First-principles data

Formula & Symmetry & Method & Result \\
\hline
Ba3SiS5 & Pnma & r2SCAN+rVV10 & S a-axis RMS displacement at 298 K 0.109 Å; √⟨u_b²⟩ of S at 298 K 0.108 Å; u_rms of S along c at 298 K 0.112 Å \\
KAl(CO3)2 & R-3 & r2SCAN & u_rms of K along c at 298 K 0.104 Å; r.m.s. amplitude of thermal vibration of K transverse to the c-axis at T = 298 K 0.120 Å; u_rms of Al along c at 298 K 0.098 Å; r.m.s. amplitude of thermal vibration of Al transverse to the c-axis at T = 298 K 0.066 Å; u_rms of C along c at 298 K 0.093 Å; r.m.s. amplitude of thermal vibration of C transverse to the c-axis at T = 298 K 0.070 Å \\
CuSiAsS & R3m & r2SCAN & u_rms of S along c at 298 K 0.083 Å; r.m.s. amplitude of thermal vibration of S transverse to the c-axis at T = 298 K 0.094 Å \\
BiGaAlSe4 & P4/nnc & r2SCAN+rVV10 & u_rms of Bi along c at 298 K 0.111 Å; r.m.s. amplitude of thermal vibration of Bi transverse to the c-axis at T = 298 K 0.117 Å; u_rms of Ga along c at 298 K 0.089 Å; r.m.s. amplitude of thermal vibration of Ga transverse to the c-axis at T = 298 K 0.123 Å; u_rms of Al along c at 298 K 0.089 Å; r.m.s. amplitude of thermal vibration of Al transverse to the c-axis at T = 298 K 0.115 Å \\
germanium antimonide & C2/m & r2SCAN+rVV10 & Ge a-axis RMS displacement at 298 K 0.129 Å; √⟨u_b²⟩ of Ge at 298 K 0.102 Å; u_rms of Ge along c at 298 K 0.114 Å; Sb a-axis RMS displacement at 298 K 0.124 Å; √⟨u_b²⟩ of Sb at 298 K 0.107 Å; u_rms of Sb along c at 298 K 0.116 Å \\
SrP3 & C2/m & r2SCAN & Sr a-axis RMS displacement at 298 K 0.090 Å; √⟨u_b²⟩ of Sr at 298 K 0.114 Å; u_rms of Sr along c at 298 K 0.114 Å; P a-axis RMS displacement at 298 K 0.098 Å; √⟨u_b²⟩ of P at 298 K 0.091 Å; u_rms of P along c at 298 K 0.104 Å \\
perovskite LuGaO3 & Pnma & r2SCAN & Lu a-axis RMS displacement at 298 K 0.058 Å; √⟨u_b²⟩ of Lu at 298 K 0.069 Å; u_rms of Lu along c at 298 K 0.065 Å; Ga a-axis RMS displacement at 298 K 0.060 Å; √⟨u_b²⟩ of Ga at 298 K 0.058 Å; u_rms of Ga along c at 298 K 0.060 Å \\
MgCd2ZnTe4 & I-4 & r2SCAN+rVV10 & u_rms of Te along c at 298 K 0.123 Å; r.m.s. amplitude of thermal vibration of Te transverse to the c-axis at T = 298 K 0.124 Å \\
Y4N2Te2S & C2/m & r2SCAN & Te a-axis RMS displacement at 298 K 0.085 Å; √⟨u_b²⟩ of Te at 298 K 0.083 Å; u_rms of Te along c at 298 K 0.091 Å; S a-axis RMS displacement at 298 K 0.093 Å; √⟨u_b²⟩ of S at 298 K 0.078 Å; u_rms of S along c at 298 K 0.081 Å \\
BiMn2O5 & Pbam & r2SCAN+U & Bi a-axis RMS displacement at 298 K 0.074 Å; √⟨u_b²⟩ of Bi at 298 K 0.069 Å; u_rms of Bi along c at 298 K 0.071 Å; Mn a-axis RMS displacement at 298 K 0.068 Å; √⟨u_b²⟩ of Mn at 298 K 0.058 Å; u_rms of Mn along c at 298 K 0.056 Å \\
ZnNi2IrO6 & R3 & r2SCAN+U & u_rms of O along c at 298 K 0.079 Å; r.m.s. amplitude of thermal vibration of O transverse to the c-axis at T = 298 K 0.073 Å \\
Mn3WO6 & R-3 & r2SCAN+U & u_rms of Mn along c at 298 K 0.087 Å; r.m.s. amplitude of thermal vibration of Mn transverse to the c-axis at T = 298 K 0.085 Å; u_rms of W along c at 298 K 0.074 Å; r.m.s. amplitude of thermal vibration of W transverse to the c-axis at T = 298 K 0.070 Å; u_rms of O along c at 298 K 0.093 Å; r.m.s. amplitude of thermal vibration of O transverse to the c-axis at T = 298 K 0.091 Å \\
GaCrSbO6 & P42nm & r2SCAN+U & u_rms of Ga along c at 298 K 0.053 Å; r.m.s. amplitude of thermal vibration of Ga transverse to the c-axis at T = 298 K 0.064 Å; u_rms of Cr along c at 298 K 0.048 Å; r.m.s. amplitude of thermal vibration of Cr transverse to the c-axis at T = 298 K 0.056 Å; u_rms of Sb along c at 298 K 0.047 Å; r.m.s. amplitude of thermal vibration of Sb transverse to the c-axis at T = 298 K 0.053 Å \\
Mn2Ge & P63/mmc & r2SCAN & u_rms of Mn along c at 298 K 0.095 Å; r.m.s. amplitude of thermal vibration of Mn transverse to the c-axis at T = 298 K 0.092 Å; u_rms of Ge along c at 298 K 0.095 Å; r.m.s. amplitude of thermal vibration of Ge transverse to the c-axis at T = 298 K 0.086 Å \\
HgBeS2 & Pna21 & r2SCAN & Hg a-axis RMS displacement at 298 K 0.136 Å; √⟨u_b²⟩ of Hg at 298 K 0.130 Å; u_rms of Hg along c at 298 K 0.126 Å; Be a-axis RMS displacement at 298 K 0.100 Å; √⟨u_b²⟩ of Be at 298 K 0.099 Å; u_rms of Be along c at 298 K 0.099 Å \\
Bi3InTe6 & R3m & r2SCAN+rVV10 & u_rms of Bi along c at 298 K 0.133 Å; r.m.s. amplitude of thermal vibration of Bi transverse to the c-axis at T = 298 K 0.111 Å; u_rms of In along c at 298 K 0.169 Å; r.m.s. amplitude of thermal vibration of In transverse to the c-axis at T = 298 K 0.137 Å; u_rms of Te along c at 298 K 0.120 Å; r.m.s. amplitude of thermal vibration of Te transverse to the c-axis at T = 298 K 0.112 Å \\
Ba2TeS & R-3m & r2SCAN+rVV10 & u_rms of Ba along c at 298 K 0.107 Å; r.m.s. amplitude of thermal vibration of Ba transverse to the c-axis at T = 298 K 0.107 Å; u_rms of Te along c at 298 K 0.106 Å; r.m.s. amplitude of thermal vibration of Te transverse to the c-axis at T = 298 K 0.110 Å; u_rms of S along c at 298 K 0.112 Å; r.m.s. amplitude of thermal vibration of S transverse to the c-axis at T = 298 K 0.112 Å \\
WAl4 & Cm & r2SCAN & W a-axis RMS displacement at 298 K 0.052 Å; √⟨u_b²⟩ of W at 298 K 0.057 Å; u_rms of W along c at 298 K 0.054 Å; Al a-axis RMS displacement at 298 K 0.082 Å; √⟨u_b²⟩ of Al at 298 K 0.081 Å; u_rms of Al along c at 298 K 0.087 Å \\
LiCaVF6 & P312 & r2SCAN+U & u_rms of F along c at 298 K 0.121 Å; r.m.s. amplitude of thermal vibration of F transverse to the c-axis at T = 298 K 0.113 Å \\
HoVO3 & Pnma & r2SCAN+U & Ho a-axis RMS displacement at 298 K 0.059 Å; √⟨u_b²⟩ of Ho at 298 K 0.069 Å; u_rms of Ho along c at 298 K 0.067 Å; V a-axis RMS displacement at 298 K 0.055 Å; √⟨u_b²⟩ of V at 298 K 0.056 Å; u_rms of V along c at 298 K 0.057 Å \\
CsAl(NH2)4 & P4/n & r2SCAN+rVV10 & u_rms of Cs along c at 298 K 0.176 Å; r.m.s. amplitude of thermal vibration of Cs transverse to the c-axis at T = 298 K 0.149 Å; u_rms of Al along c at 298 K 0.127 Å; r.m.s. amplitude of thermal vibration of Al transverse to the c-axis at T = 298 K 0.121 Å; u_rms of N along c at 298 K 0.153 Å; r.m.s. amplitude of thermal vibration of N transverse to the c-axis at T = 298 K 0.172 Å \\
AgGaSnSe4 & I-4 & r2SCAN+rVV10 & u_rms of Ag along c at 298 K 0.156 Å; r.m.s. amplitude of thermal vibration of Ag transverse to the c-axis at T = 298 K 0.164 Å; u_rms of Ga along c at 298 K 0.112 Å; r.m.s. amplitude of thermal vibration of Ga transverse to the c-axis at T = 298 K 0.128 Å; u_rms of Sn along c at 298 K 0.111 Å; r.m.s. amplitude of thermal vibration of Sn transverse to the c-axis at T = 298 K 0.112 Å \\
AgCuHgSnS4 & I-4 & r2SCAN & u_rms of Sn along c at 298 K 0.106 Å; r.m.s. amplitude of thermal vibration of Sn transverse to the c-axis at T = 298 K 0.102 Å; u_rms of S along c at 298 K 0.119 Å; r.m.s. amplitude of thermal vibration of S transverse to the c-axis at T = 298 K 0.118 Å \\
herderite (CaBe(PO4)F) & - & r2SCAN & Ca a-axis RMS displacement at 298 K 0.082 Å; √⟨u_b²⟩ of Ca at 298 K 0.084 Å; u_rms of Ca along c at 298 K 0.080 Å; Be a-axis RMS displacement at 298 K 0.083 Å; √⟨u_b²⟩ of Be at 298 K 0.078 Å; u_rms of Be along c at 298 K 0.075 Å \\